First-principles data

InMg5 in #164 by r²SCAN -> cell volume (6 atoms) 138.1 Å³
Cr3Ta3C4 in #156 by PBE -> unit-cell volume (20 atoms) 225.5 Å³
Al2GaBAs4 in #156 by PET-MAD-S 1.6 (machine-learned potential) -> cell volume V (8 atoms) 164.7 Å³
ZrHgAs2O6 in #148 by r²SCAN -> unit-cell volume (hexagonal axes) 658.8 Å³, number of formula units Z 3